Simulation summary

Compound; Symmetry; Theory; Result
Sc3CoAl3Sn2; P-62m, no. 189; r2SCAN meta-GGA; "electric field gradient Vzz at Sc -0.96 ×10²¹ V/m²; asymmetry parameter of the electric field gradient at Sc 0.41; magnitude of the Sc quadrupole coupling constant 5.09 MHz; position of the highest-frequency peak in the scandium NQR spectrum 1.07 MHz; electric field gradient Vzz at Co 2.83 ×10²¹ V/m²; asymmetry parameter of the electric field gradient at Co 0.00"
Ca2LaInO; P4/mmm, no. 123; r2SCAN meta-GGA; "electric field gradient Vzz at Ca -1.87 ×10²¹ V/m²; asymmetry parameter of the electric field gradient at Ca 0.56; magnitude of the Ca quadrupole coupling constant 1.84 MHz; position of the highest-frequency peak in the calcium NQR spectrum 0.382 MHz; electric field gradient Vzz at La -4.07 ×10²¹ V/m²; asymmetry parameter of the electric field gradient at La 0.00"
CaSn2As2; R-3m, no. 166; r²SCAN+rVV10; "electric field gradient Vzz at Ca 0.34 ×10²¹ V/m²; asymmetry parameter of the electric field gradient at Ca 0.00; magnitude of the Ca quadrupole coupling constant 0.336 MHz; position of the highest-frequency peak in the calcium NQR spectrum 0.072 MHz; electric field gradient Vzz at Sn -6.98 ×10²¹ V/m²; asymmetry parameter of the electric field gradient at Sn 0.00"
NASICON-type lithium indium phosphate; R-3, no. 148; r2SCAN meta-GGA; "electric field gradient Vzz at Li 0.156 ×10²¹ V/m²; asymmetry parameter of the electric field gradient at Li 0.98; magnitude of the Li quadrupole coupling constant 0.151 MHz; position of the highest-frequency peak in the lithium NQR spectrum 0.086 MHz; electric field gradient Vzz at P 2.10 ×10²¹ V/m²; asymmetry parameter of the electric field gradient at P 0.91"
La8NiSn2; C2/m; r2SCAN meta-GGA; "electric field gradient Vzz at Ni 10.5 ×10²¹ V/m²; asymmetry parameter of the electric field gradient at Ni 0.32; magnitude of the Ni quadrupole coupling constant 41.0 MHz; position of the highest-frequency peak in the nickel NQR spectrum 20.8 MHz; electric field gradient Vzz at Sn -5.29 ×10²¹ V/m²; asymmetry parameter of the electric field gradient at Sn 0.62"
2H Cu3Al martensite; -; r2SCAN meta-GGA; "electric field gradient Vzz at Al -0.17 ×10²¹ V/m²; asymmetry parameter of the electric field gradient at Al 0.02; magnitude of the Al quadrupole coupling constant 0.600 MHz; position of the highest-frequency peak in the aluminum NQR spectrum 0.180 MHz"
Pb2Cu(PO4)2; C2/m, no. 12; r²SCAN+U; "electric field gradient Vzz at P -1.35 ×10²¹ V/m²; asymmetry parameter of the electric field gradient at P 0.97"
Sr2Pt4Ga3Sn; P-4m2; r2SCAN meta-GGA; "electric field gradient Vzz at Sr 1.84 ×10²¹ V/m²; asymmetry parameter of the electric field gradient at Sr 0.13; magnitude of the Sr quadrupole coupling constant 13.6 MHz; position of the highest-frequency peak in the strontium NQR spectrum 2.26 MHz; electric field gradient Vzz at Sn -8.34 ×10²¹ V/m²; asymmetry parameter of the electric field gradient at Sn 0.00"
HgZnGeS4; I-4, no. 82; r2SCAN meta-GGA; "electric field gradient Vzz at Zn 2.31 ×10²¹ V/m²; asymmetry parameter of the electric field gradient at Zn 0.00; magnitude of the Zn quadrupole coupling constant 6.81 MHz; position of the highest-frequency peak in the zinc NQR spectrum 2.04 MHz; electric field gradient Vzz at Ge 0.54 ×10²¹ V/m²; asymmetry parameter of the electric field gradient at Ge 0.00"
C14H16Cl2PtS2; P-1, no. 2; r²SCAN+rVV10; "electric field gradient Vzz at S -18.7 ×10²¹ V/m²; asymmetry parameter of the electric field gradient at S 0.54; magnitude of the S quadrupole coupling constant 31.3 MHz; position of the highest-frequency peak in the sulfur NQR spectrum 16.4 MHz; electric field gradient Vzz at Cl 21.7 ×10²¹ V/m²; asymmetry parameter of the electric field gradient at Cl 0.16"
NbIr2Cu; I4/mmm, no. 139; r2SCAN meta-GGA; "electric field gradient Vzz at Nb -3.99 ×10²¹ V/m²; asymmetry parameter of the electric field gradient at Nb 0.00; magnitude of the Nb quadrupole coupling constant 30.9 MHz; position of the highest-frequency peak in the niobium NQR spectrum 5.15 MHz; electric field gradient Vzz at Cu -2.15 ×10²¹ V/m²; asymmetry parameter of the electric field gradient at Cu 0.00"
Na2HfSeS2; C2/m, no. 12; r2SCAN meta-GGA; "electric field gradient Vzz at Hf 2.53 ×10²¹ V/m²; asymmetry parameter of the electric field gradient at Hf 0.06; magnitude of the Hf quadrupole coupling constant 206 MHz; position of the highest-frequency peak in the hafnium NQR spectrum 44.2 MHz; electric field gradient Vzz at Se -5.50 ×10²¹ V/m²; asymmetry parameter of the electric field gradient at Se 0.33"
ScRhAl5; P4/mmm; r2SCAN meta-GGA; "electric field gradient Vzz at Sc -0.84 ×10²¹ V/m²; asymmetry parameter of the electric field gradient at Sc 0.00; magnitude of the Sc quadrupole coupling constant 4.45 MHz; position of the highest-frequency peak in the scandium NQR spectrum 0.954 MHz; electric field gradient Vzz at Rh 0.62 ×10²¹ V/m²; asymmetry parameter of the electric field gradient at Rh 0.00"
Sr3Pt7Ga2; R-3m; r2SCAN meta-GGA; "electric field gradient Vzz at Ga -8.09 ×10²¹ V/m²; asymmetry parameter of the electric field gradient at Ga 0.00; magnitude of the Ga quadrupole coupling constant 33.4 MHz; position of the highest-frequency peak in the gallium NQR spectrum 16.7 MHz"
PrB2C2; P4/mbm; r2SCAN meta-GGA; "electric field gradient Vzz at B 1.65 ×10²¹ V/m²; asymmetry parameter of the electric field gradient at B 0.24; magnitude of the B quadrupole coupling constant 1.62 MHz; position of the highest-frequency peak in the boron NQR spectrum 0.818 MHz; electric field gradient Vzz at C 2.16 ×10²¹ V/m²; asymmetry parameter of the electric field gradient at C 0.15"
C11H9ClN4OS2; P-1; r²SCAN+rVV10; "electric field gradient Vzz at O -13.5 ×10²¹ V/m²; asymmetry parameter of the electric field gradient at O 0.43; magnitude of the O quadrupole coupling constant 8.37 MHz; position of the highest-frequency peak in the oxygen NQR spectrum 2.43 MHz; electric field gradient Vzz at Cl 34.5 ×10²¹ V/m²; asymmetry parameter of the electric field gradient at Cl 0.14"
ZrMn5P3; P21/m; r2SCAN meta-GGA; "electric field gradient Vzz at Zr -2.67 ×10²¹ V/m²; asymmetry parameter of the electric field gradient at Zr 0.10; magnitude of the Zr quadrupole coupling constant 11.4 MHz; position of the highest-frequency peak in the zirconium NQR spectrum 3.41 MHz"
Ni2RhSe6; C2/m, no. 12; r²SCAN+rVV10; "electric field gradient Vzz at Ni 1.06 ×10²¹ V/m²; asymmetry parameter of the electric field gradient at Ni 0.27; magnitude of the Ni quadrupole coupling constant 4.17 MHz; position of the highest-frequency peak in the nickel NQR spectrum 2.11 MHz; electric field gradient Vzz at Rh 3.82 ×10²¹ V/m²; asymmetry parameter of the electric field gradient at Rh 0.16"
CaCl2·H2O; Pnma; r²SCAN+rVV10; "electric field gradient Vzz at Ca -2.00 ×10²¹ V/m²; asymmetry parameter of the electric field gradient at Ca 0.04; magnitude of the Ca quadrupole coupling constant 1.98 MHz; position of the highest-frequency peak in the calcium NQR spectrum 0.424 MHz; electric field gradient Vzz at O -13.1 ×10²¹ V/m²; asymmetry parameter of the electric field gradient at O 0.82"
C6H3ClN2O4; P212121; r²SCAN+rVV10; "electric field gradient Vzz at Cl 36.0 ×10²¹ V/m²; asymmetry parameter of the electric field gradient at Cl 0.18; magnitude of the Cl quadrupole coupling constant 71.0 MHz; position of the highest-frequency peak in the chlorine NQR spectrum 35.7 MHz"
SnVO2; C2/m, no. 12; r²SCAN+U; "electric field gradient Vzz at O 2.73 ×10²¹ V/m²; asymmetry parameter of the electric field gradient at O 0.41; magnitude of the O quadrupole coupling constant 1.69 MHz; position of the highest-frequency peak in the oxygen NQR spectrum 0.492 MHz"
Pd3AuGa2; Ibam, no. 72; r2SCAN meta-GGA; "electric field gradient Vzz at Ga -6.15 ×10²¹ V/m²; asymmetry parameter of the electric field gradient at Ga 0.12; magnitude of the Ga quadrupole coupling constant 25.4 MHz; position of the highest-frequency peak in the gallium NQR spectrum 12.7 MHz"
YNiGa2Al4; P4/mmm, no. 123; r2SCAN meta-GGA; "electric field gradient Vzz at Y 4.51 ×10²¹ V/m²; asymmetry parameter of the electric field gradient at Y 0.00; electric field gradient Vzz at Ni 0.32 ×10²¹ V/m²; asymmetry parameter of the electric field gradient at Ni 0.00; magnitude of the Ni quadrupole coupling constant 1.27 MHz; position of the highest-frequency peak in the nickel NQR spectrum 0.634 MHz"
V10Mo; C2/m; r2SCAN meta-GGA; "electric field gradient Vzz at Mo 1.75 ×10²¹ V/m²; asymmetry parameter of the electric field gradient at Mo 0.35; magnitude of the Mo quadrupole coupling constant 0.932 MHz; position of the highest-frequency peak in the molybdenum NQR spectrum 0.273 MHz"